First-principles data

Task: estimate the PBEsol result for BaCo<sub>2</sub>Se<sub>8</sub>Ta<sub>8</sub> (P4<sub>2</sub>/m).
Answer: density 6.25 g/cm³ and states at Fermi level 0.71 per eV per atom

Q: What does r²SCAN give for Na2ZnWO5 (P4/nmm)?
A: The density is 5.16 g/cm³, the energy above competing phases is 87 meV/atom and the cohesive energy is 4.96 eV/atom.